According to r²SCAN, Mg<sub>2</sub>CoIn<sub>8</sub> (P4/mmm) has a formation energy per atom of 0.0 eV per atom. According to r2SCAN+D4, LiBiS2 (R-3m) has a formation energy per atom of -0.8 eV per atom. At the GGA-PBEsol level, Ni<sub>3</sub>AgCu<sub>2</sub>Sb<sub>2</sub> (R3m) shows a formation energy per atom of 0.0 eV per atom. At the BEEF-vdW level, PbHg5Se6 (C2/m) shows a formation energy per atom of -0.1 eV per atom. According to r²SCAN, langasite-type strontium niobium gallium silicate has a formation energy per atom of -2.9 eV per atom. According to r²SCAN, Nb5Ru4B (P21/m) has a formation energy per atom of -0.4 eV per atom. At the r²SCAN level, double perovskite barium erbium niobate shows a formation energy per atom of -3.4 eV per atom. According to r²SCAN, YAgW<sub>2</sub>O<sub>8</sub> (P2/c) has a formation energy per atom of -2.4 eV per atom. According to r2SCAN+rVV10, ZnGa2ON2 (P3m1) has a formation energy per atom of -1.0 eV per atom. At the r²SCAN level, Ba<sub>2</sub>LuO<sub>4</sub> (I4/mmm) shows a formation energy per atom of -3.0 eV per atom. According to rVV10, CaB2Te4 (I4/m) (remark: doubtful: it includes the strain energy of another functional's geometry) has a formation energy per atom of -0.1 eV per atom. According to r²SCAN, Ba<sub>3</sub>Co(CN)<sub>3</sub> (P6<sub>3</sub>/m) has a formation energy per atom of -0.7 eV per atom. At the GGA-PBEsol level, Ga<sub>2</sub>Ge<sub>2</sub>Te<sub>7</sub> (C2/m) shows a formation energy per atom of 0.1 eV per atom. At the r²SCAN level, La<sub>4</sub>RuIr<sub>2</sub> (C2/m) shows a formation energy per atom of -0.6 eV per atom. According to r²SCAN, TiFe<sub>4</sub>Pt (F-43m) has a formation energy per atom of -0.3 eV per atom. According to r²SCAN, CoPd<sub>2</sub> (Pnma) has a formation energy per atom of 0.0 eV per atom.